Calculated properties

With r²SCAN, we obtain for the Nb5Mn4P4(121) surface (space group I4/m) (Mn termination above P and Mn) a half the trace of the surface stress tensor (tensile positive) of 1.4 N/m.
Calculations on Y4ZrSi (space group P-1) with r²SCAN yield a maximum on-site magnetic moment of 0.40 μB, a saturation magnetic polarisation J_s of 0.00 T, an absolute DOS spin polarization at E_F of 1 % and an energy of the lowest non-ferromagnetic order relative to the ferromagnetic state of -45 meV per magnetic atom.
Calculations on Sr3Pd2P4 (space group C2/m) with r²SCAN yield a Fermi-level DOS projected onto Sr 4d orbitals (per eV per Sr atom) of 0.23, a Fermi-level DOS projected onto Pd 4d orbitals (per eV per Pd atom) of 0.30 and a Fermi-level DOS projected onto P 3p orbitals (per eV per P atom) of 0.41.
With r2SCAN+rVV10, we obtain for LaAg2SnSe4 (space group P2/m) a La-site V_zz of 4.52 ×10²¹ V/m², an EFG asymmetry parameter η at the La site of 0.23, an absolute value of the nuclear quadrupole coupling constant of lanthanum of 22.5 MHz, a position of the highest-frequency peak in the lanthanum NQR spectrum of 4.80 MHz, a Sn-site V_zz of -2.21 ×10²¹ V/m² and an EFG asymmetry parameter η at the Sn site of 0.77.
Calculations on Mg2MnTe3 (space group Cc) with r2SCAN+rVV10 yield a ratio of bulk modulus to shear modulus of 3.16, a longitudinal sound velocity of 3.71 km/s, a shear wave velocity of 1.75 km/s, a mean sound speed of 1.97 km/s, a characteristic Debye temperature Θ of 183 K and a κ_ph,min of 0.39 W/m-K.
With r2SCAN with HSE06's shift, we obtain for amorphous Ge44As20Te36 (remark: a learned potential made the glass) a refractive index n at λ = 1550 nm of 4.519.
Calculations on CsTlVF2Br4 (space group I-4m2) with MS2 yield a calculated bandgap of 1.56 eV.
Calculations on NbRhSi (space group Pnma) with r²SCAN yield a r2SCAN resistivity of a square wire of width 8 nm at 300 K, including any spin-orbit correction of 94.5 μΩ·cm, a τ_Drude (300 K, r2SCAN, SOC-corrected where applicable) of 30.5 fs, a phonon contribution to the resistivity at 77 K from Ziman's formula with the r2SCAN functional and any spin-orbit coupling (SOC) correction of 6.16 μΩ·cm, a plasma frequency (r2SCAN, with any SOC correction) of 1.76 eV, a d ln ρ_e-ph/dT at T = 300 K (r2SCAN, SOC-corrected where applicable) of 0.384 % per K and a ρ_max/ρ_min over crystal directions of 1.40.
Calculations on Ca3Ga2Ge2 (space group C2/m) with r²SCAN yield an interband imaginary permittivity ε″ at 0.5 eV of 9.3, an interband imaginary permittivity ε″ at 0.75 eV of 11, an interband imaginary permittivity ε″ at 1 eV of 12, an interband imaginary permittivity ε″ at 1.25 eV of 11, an interband imaginary permittivity ε″ at 1.5 eV of 13 and an interband imaginary permittivity ε″ at 2 eV of 16.
With r2SCAN+rVV10, we obtain for C13H11ClN2O7 (space group P-1) a calculated E_g^dir of 2.70 eV.
With r2SCAN+rVV10 with HSE06 band edges, we obtain for Pn-3m SiC2N4(111) on R-3c Al2O3(0001) a valence band offset of SiC2N4 with respect to Al2O3 of 0.42 eV and a conduction band offset of SiC2N4 with respect to Al2O3 of -2.22 eV.
Calculations on LaNpO4(OH)2 (space group P-1) with HSE06 yield a calculated bandgap of 3.25 eV.
Calculations on Ba2AuF6 (space group Cmce) with r²SCAN yield an effective density of states for holes at T = 300 K of 7.5e+20 cm^-3, a VB1–VB2 splitting in the spin channel of the VBM of 0.00 eV and an absolute energy difference between the majority- and minority-spin VBMs of 1.43 eV.
With r2SCAN+rVV10, we obtain for rhombohedral LaAlO3 (11-20) covered by Pt2B (0001) (remark: this method failed a lab check: work of separation) an interfacial work of separation of 1.33 J/m^2.
With r²SCAN, we obtain for VRhIr (space group Cmcm) a magnetic moment of 0.00 μB/atom.
Calculations on the RuB2/4H-SiC (0001) interface with r2SCAN with HSE06 band edges (remark: this method failed its lab check) yield an n-type barrier height of 2.02 eV and a p-type barrier height of 1.12 eV.
Calculations on Cs2ZnHfS4 (space group Fddd) with r2SCAN+rVV10 yield a minimum Zn–S interatomic distance of 2.36 Å, a minimum Hf–S interatomic distance of 2.38 Å and a minimum Cs–S interatomic distance of 3.67 Å.
Calculations on SrAu3Al3 (space group Pmmn) with r²SCAN (remark: metallic, and in good metals electrons carry most of the heat) yield a ratio of bulk modulus to shear modulus of 2.72, a longitudinal sound velocity of 3.92 km/s, a shear wave velocity of 1.95 km/s, a mean sound speed of 2.18 km/s, a characteristic Debye temperature Θ of 241 K and a κ_ph,min of 0.60 W/m-K.
With r2SCAN+SOC, we obtain for CaCo2As2 (space group I4/mmm) a spin contribution to the magnetization of 0.24 T.
Calculations on the Ba8Hf3Sb4O24(010) surface (space group Cmmm) with r²SCAN (remark: may be polar) yield a surface energy γ of 1.33 J/m^2.
With r²SCAN, we obtain for Cm3SbO7 (space group Cmcm) an electron effective mass m_e* along the b direction of 0.44 mₑ, an electron effective mass along c of 0.46 mₑ and an electron effective mass along a of 0.46 mₑ.
With G0W0 from r2SCAN, we obtain for zabuyelite (Li2CO3) (space group C2/c) a calculated lowest direct energy gap at the G0W0 level including spin–orbit interaction of 9.73 eV and a calculated energy of the minimum direct gap above E_g in G₀W₀ with SO coupling of 0.15 eV.
With r2SCAN+U shifted to the HSE06 gap, we obtain for CaV4O10 (space group Pmm2) a refractive index extrapolated to infinite wavelength of 2.08, an ion-clamped dielectric constant of 4.35, a n at 589 nm of 2.26, a long-wavelength birefringence of 0.131, a birefringence at 589 nm of 0.130 and a direct absorption onset at α = 1 μm⁻¹ of 1.70 eV.
With r²SCAN, we obtain for Ti5VCrBi (space group R3m) a calculated bandgap of 0.00 eV.